Simulation summary

When the indium selenide In2Se3 [I41/amd] is calculated with r2SCAN+rVV10, the net moment per formula unit is 0.00 μB.
We ran r2SCAN+D4 on C2NCl5 [P21/m] and found that its net moment per formula unit is 0.00 μB.
When the calcium bismuth oxide Ca5Bi3O [Fmmm] is calculated with hybrid DFT (HSE06) (remark: the magnetic order is undecided), the net moment per formula unit is 0.43 μB.
We ran DFT (r2SCAN) on LaIrSn intermetallic [P-62m] and found that its net moment per formula unit is 0.00 μB.
When TiWRe2 [Fm-3m] is calculated with DFT-LDA, the net moment per formula unit is 0.00 μB.
We ran HSE03 on Fe2Co2Al7 intermetallic [C2/m] and found that its net moment per formula unit is 6.07 μB.
We ran r2SCAN+rVV10 on In3BiTe [P21/m] and found that its net moment per formula unit is 0.00 μB.
We ran r2SCAN+rVV10 on LiNi2Cu3 intermetallic [P4mm] (remark: the magnetic order is undecided) and found that its net moment per formula unit is 1.17 μB.
When Cs2(NO2)Cl [Pmm2] is calculated with HSE06+D3, the net moment per formula unit is 0.00 μB.
When CdBe2Ge5As2Te2 [P-4m2] is calculated with DFT (r2SCAN), the net moment per formula unit is 0.00 μB.
When VSnS4 [Imma] is calculated with hybrid DFT (HSE06) (remark: another spin order may be lower), the net moment per formula unit is 1.00 μB.
When BeLi2SiO4 [I-42m] is calculated with DFT (r2SCAN), the net moment per formula unit is 0.00 μB.
We ran DFT (r2SCAN) on the rhenium carbide Re2C [P63/mmc] and found that its net moment per formula unit is 0.00 μB.
When Ga7AlP8 [F-43m] is calculated with DFT (r2SCAN), the net moment per formula unit is 0.00 μB.
We ran HSEsol on CdIn2Br4 [Pbam] and found that its net moment per formula unit is 0.00 μB.
When the lithium indium telluride LiInTe2 [I4/mcm] is calculated with DFT (r2SCAN), the net moment per formula unit is 0.00 μB.
When inverse spinel Mn2NiO4 [Imma] is calculated with r2SCAN+U, the net moment per formula unit is 6.00 μB.
We ran r2SCAN+D4 on Y2GeCl2 [R-3m] and found that its net moment per formula unit is 0.00 μB.
We ran r2SCAN+rVV10 on Li3PuCl7 [Cm] and found that its net moment per formula unit is 4.00 μB.
We ran DFT (r2SCAN) on Mn2IrAl [I-4m2] and found that its net moment per formula unit is 0.03 μB.
We ran r2SCAN+rVV10 on the indium gallium antimonide InGa3Sb17 [P3m1] and found that its net moment per formula unit is 0.00 μB.
We ran DFT (r2SCAN) on the erbium gallium sulfide Er3GaS6 [Cmc21] (remark: 4f moments left out) and found that its net moment per formula unit is 0.00 μB.
When FeSbSe4 [P-6m2] is calculated with rev-vdW-DF2 (remark: another spin order may be lower), the net moment per formula unit is 1.80 μB.
We ran r2SCAN+rVV10 on the yttrium silver selenide YAgSe2 [P-3m1] and found that its net moment per formula unit is 0.00 μB.